Ta-Au compound Ta3Au2 (I4/mmm, tetragonal)
functional: PET-OMAD-S (machine-learned potential)
energy of formation: -0.2 eV/atom